Task: estimate the DFT (r2SCAN) result for Sr2Ag3Zn2 [C2/m].
Answer: ωp 4.61 eV, rms band velocity at the Fermi level 6.38 ×10⁵ m/s, resistivity–mean free path product (ρλ) 16.0 ×10⁻¹⁶ Ω m², plasma frequency along the direction where it is lowest 3.71 eV, maximum plasma frequency 5.13 eV and product of resistivity and electron mean free path along the most favourable axis 13.6 ×10⁻¹⁶ Ω m²